{"compound": "MgPdZn", "space_group": "Pnma, orthorhombic", "method": "DFT (r2SCAN)", "magnetic moment [μB per formula unit]": 0.00}
{"compound": "Ti5Ru", "space_group": "P4/mmm", "method": "DFT (r2SCAN)", "total spin moment [μB per formula unit]": 0.00}
{"compound": "Ba2IrNiO6", "space_group": "Fm-3m, cubic", "method": "DFT (r2SCAN)", "remark": "other calculations of this phase find no net moment", "magnetic moment [μB per formula unit]": 5.0}
{"compound": "TiV4W", "space_group": "F-43m, cubic", "method": "DFT (r2SCAN)", "magnetic moment [μB/formula unit]": 0.00}